Compound & Space group & Case & Method & Remark & Result \\
\hline
Er2HfS5 & Pnma & hydrogen interstitial & DD-RSH-CAM & 4f levels left out & (+/-) thermodynamic transition level above the valence band edge 1.59 eV; (+/-) thermodynamic transition level below the conduction band edge 0.58 eV \\
3R-MoSe2 & R3m & niobium replacing molybdenum & DD-RSH-CAM & - & (0/-) thermodynamic transition level above the valence band edge 0.08 eV; (0/-) thermodynamic transition level below the conduction band edge 1.29 eV \\
3R-Se2W & - & rhenium replacing tungsten & r²SCAN+rVV10 with HSE06 band edges & - & (+/0) thermodynamic transition level above the valence band edge 1.06 eV; (+/0) thermodynamic transition level below the conduction band edge 0.48 eV \\
Cd2OSe & I-42d & Se vacancy & r²SCAN with HSE06 band edges & further charges may be stable & (2+/+) thermodynamic transition level above the valence band edge 0.80 eV; (2+/+) thermodynamic transition level below the conduction band edge 0.03 eV; (+/0) thermodynamic transition level above the valence band edge 0.83 eV; (+/0) thermodynamic transition level below the conduction band edge 0.01 eV \\
SeTeZn2 & I-42d & nitrogen replacing selenium & r²SCAN+rVV10 with HSE06 band edges & - & (0/-) thermodynamic transition level above the valence band edge 0.06 eV; (0/-) thermodynamic transition level below the conduction band edge 2.23 eV \\
Ba2TeSe2 & I4/mmm & N on Se's site & HSE06 & - & (+/0) thermodynamic transition level above the valence band edge 0.24 eV; (+/0) thermodynamic transition level below the conduction band edge 1.73 eV; (0/-) thermodynamic transition level above the valence band edge 0.65 eV; (0/-) thermodynamic transition level below the conduction band edge 1.31 eV \\
GaLu5S9 & P-1 & gallium-on-sulfur antisite defect, site 2i at 0.35 0.68 0.28 & r²SCAN with HSE06 band edges & - & (3+/2+) thermodynamic transition level above the valence band edge 0.95 eV; (3+/2+) thermodynamic transition level below the conduction band edge 1.81 eV; (2+/+) thermodynamic transition level above the valence band edge 1.31 eV; (2+/+) thermodynamic transition level below the conduction band edge 1.45 eV \\
Ga2InSb3 & Cc & carbon replacing antimony, site 4a at 0.37 0.41 0.11 & r²SCAN+rVV10 with HSE06 band edges & - & (0/-) thermodynamic transition level above the valence band edge 0.01 eV; (0/-) thermodynamic transition level below the conduction band edge 0.63 eV \\
Cd2SnSiP4 & I-4 & Sn on Cd's site, site 2a at 0 0 0 & HSE06 & - & (2+/+) thermodynamic transition level above the valence band edge 1.39 eV; (2+/+) thermodynamic transition level below the conduction band edge 0.56 eV; (+/0) thermodynamic transition level above the valence band edge 1.57 eV; (+/0) thermodynamic transition level below the conduction band edge 0.38 eV \\
CdS & P63mc & cadmium interstitial & HSE06 & further charges may be stable & (2+/+) thermodynamic transition level above the valence band edge 1.95 eV; (2+/+) thermodynamic transition level below the conduction band edge 0.23 eV; (+/0) thermodynamic transition level above the valence band edge 2.12 eV; (+/0) thermodynamic transition level below the conduction band edge 0.06 eV \\
B5Bi3O12 & Pnma & chlorine replacing oxygen, site 4c at 0.34 0.25 0.15 & HSE06 & further charges may be stable & (+/-) thermodynamic transition level above the valence band edge 3.85 eV; (+/-) thermodynamic transition level below the conduction band edge 0.84 eV \\
AgHfKSeTe2 & P21/m & fluorine replacing selenium & HSE06 & - & (+/0) thermodynamic transition level above the valence band edge 0.59 eV; (+/0) thermodynamic transition level below the conduction band edge 0.03 eV \\
BaO5Ti2 & Pnma & vacancy on the oxygen sublattice, site 4c at 0.27 0.25 0.72 & HSE06 & further charges may be stable & (2+/+) thermodynamic transition level above the valence band edge 3.75 eV; (2+/+) thermodynamic transition level below the conduction band edge 0.78 eV \\
P4Pr3Rb3S16 & P-1 & vacancy on the rubidium sublattice, site 2i at 0.11 0.19 0.25 & r²SCAN+rVV10 with HSE06 band edges & further charges may be stable; 4f levels left out & (0/-) thermodynamic transition level above the valence band edge 0.84 eV; (0/-) thermodynamic transition level below the conduction band edge 2.43 eV \\
palmierite-type Ba3O8V2 & - & iron replacing vanadium & r²SCAN with HSE06 band edges & further charges may be stable & (+/0) thermodynamic transition level above the valence band edge 2.24 eV; (+/0) thermodynamic transition level below the conduction band edge 3.14 eV; (0/-) thermodynamic transition level above the valence band edge 2.90 eV; (0/-) thermodynamic transition level below the conduction band edge 2.48 eV \\
tetradymite (Bi2STe2) & - & lead replacing bismuth & DD-RSH-CAM & - & (0/-) thermodynamic transition level above the valence band edge 0.00 eV; (0/-) thermodynamic transition level below the conduction band edge 0.65 eV \\
Br9RbTi2 & P2/c & barium replacing rubidium & r²SCAN+rVV10 with HSE06 band edges & - & (+/0) thermodynamic transition level above the valence band edge 1.89 eV; (+/0) thermodynamic transition level below the conduction band edge 0.80 eV \\
CaS4Sc2 & Pnma & cobalt replacing scandium, site 4c at 0.09 0.25 0.9 & r²SCAN with HSE06 band edges & - & (+/0) thermodynamic transition level above the valence band edge 0.18 eV; (+/0) thermodynamic transition level below the conduction band edge 2.08 eV; (0/-) thermodynamic transition level above the valence band edge 1.05 eV; (0/-) thermodynamic transition level below the conduction band edge 1.21 eV; (-/2-) thermodynamic transition level above the valence band edge 2.13 eV; (-/2-) thermodynamic transition level below the conduction band edge 0.13 eV \\
wurtzite BeSe & P63mc & Br on Se's site & HSE06 & - & (+/-) thermodynamic transition level above the valence band edge 3.03 eV; (+/-) thermodynamic transition level below the conduction band edge 1.09 eV \\
HfO4Zr & P-1 & vacancy on the hafnium sublattice & HSE06 & further charges may be stable & (+/0) thermodynamic transition level above the valence band edge 0.97 eV; (+/0) thermodynamic transition level below the conduction band edge 4.46 eV; (0/4-) thermodynamic transition level above the valence band edge 2.01 eV; (0/4-) thermodynamic transition level below the conduction band edge 3.41 eV \\
NaDySe2 & R-3m & interstitial Na & HSE06 & 4f levels left out & (+/0) thermodynamic transition level above the valence band edge 2.58 eV; (+/0) thermodynamic transition level below the conduction band edge 0.04 eV \\
amorphous Si4N2O5 & - & niobium replacing silicon, mean over sites & HSE06 & this method failed its lab check in oxides; a learned potential made the glass; HSE06 spreads holes too much in silica & (+/0) thermodynamic transition level above the valence band edge 2.23 eV; (+/0) thermodynamic transition level below the conduction band edge 3.22 eV; (0/-) thermodynamic transition level above the valence band edge 4.13 eV; (0/-) thermodynamic transition level below the conduction band edge 1.33 eV \\
alpha-quartz GeO2 & P3121 & Y on Ge's site next to a vacancy of O & HSE06 & the host may rearrange around Y_Ge–v_O(-1) & (+/-) thermodynamic transition level above the valence band edge 3.67 eV; (+/-) thermodynamic transition level below the conduction band edge 1.80 eV \\
B10O21Pb6 & P-1 & bismuth replacing lead, site 2i at 0.24 0.26 0.06 & r²SCAN with HSE06 band edges & further charges may be stable & (+/0) thermodynamic transition level above the valence band edge 3.09 eV; (+/0) thermodynamic transition level below the conduction band edge 1.27 eV \\